Calculated properties

Compound & Symmetry & Theory & Result \\
\hline
Ni2PtFe & I-4m2 & GGA-PBEsol & cell volume V (Z = 2) 95.28 Å³; volume per atom 11.91 Å³ \\
GaZn3YLa3 & R3m & GGA-PBEsol & cell volume (hexagonal axes, 24 atoms) 584.3 Å³ \\
AlB3N3P & P3m1 & PBE+D3(BJ) & volume of the conventional unit cell (Z = 1) 66.04 Å³; volume per atom 8.255 Å³ \\
Li2NaAsBr6 & R-3 & LDA & conventional cell volume (hexagonal axes) 738.8 Å³; number of atoms in the cell 30; volume per atom 24.63 Å³ \\
Li7O2Cl3 & I4/mmm & r²SCAN & conventional cell volume 299.0 Å³; number of formula units Z 2; volume per atom 12.46 Å³ \\
MgIrSn & P4/nmm & r²SCAN & cell volume (6 atoms) 117.2 Å³ \\
Th4Co3Sb8 & P-42m & r2SCAN+rVV10 & volume of the unit cell 368.1 Å³; number of atoms in the cell 15 \\
WNbTa5 & Cm & r²SCAN & cell volume V (Z = 2) 248.3 Å³ \\
Ir6NbTa & P-6m2 & GGA-PBEsol & conventional cell volume 116.9 Å³; number of formula units Z 1 \\
Al2TeSe & R3m & PBE+D3(BJ) & volume of the conventional unit cell (hexagonal axes, 12 atoms) 329.5 Å³ \\
SrGe2O & P6_3mc & r²SCAN & unit-cell volume (Z = 2) 169.5 Å³; volume per atom 21.19 Å³ \\
RbAuCl3 & C2/m & optB86b-vdW & conventional cell volume (Z = 4) 575.2 Å³ \\
BeSi2Sb2 & C2 & r2SCAN+rVV10 & cell volume (60 atoms) 1400 Å³; volume per atom 23.34 Å³ \\
HgO & R3m & PET-OMAD-S (machine-learned potential) & cell volume V (hexagonal axes) 301.5 Å³; number of atoms in the cell 18 \\
NaLiSnSe2 & Pmn21 & HSEsol & cell volume V 225.2 Å³; number of atoms in the cell 10 \\
RbAlSn & P4/nmm & r²SCAN & conventional cell volume 193.7 Å³; number of atoms in the cell 6 \\
RbPuSnS3 & P21/m & r2SCAN+rVV10 & cell volume (12 atoms) 369.6 Å³ \\
GaLi2Rh & P2_1/m & r²SCAN & cell volume V (8 atoms) 109.2 Å³ \\
BaCdBO3 & R-3m & HSE06+D3 & unit cell volume (hexagonal axes, Z = 6) 631.8 Å³; volume per atom 17.55 Å³ \\
Ba2Zn11Mn2As2Te6Se6 & P-4m2 & r2SCAN+rVV10 & volume of the unit cell (29 atoms) 735.7 Å³ \\
ScGaSe2Te & Imm2 & BEEF-vdW & cell volume V 271.7 Å³; number of atoms in the cell 10 \\
Mo2VGeSi5 & Cm & GGA-PBEsol & unit cell volume 240.3 Å³; number of formula units Z 2; volume per atom 13.35 Å³ \\
Sn4PdNiRu2Ta4 & I-4 & HSEsol & volume of the unit cell (Z = 2) 446.6 Å³ \\
PdPtSn4 & P4/mmm & r²SCAN & unit cell volume (Z = 1) 135.9 Å³ \\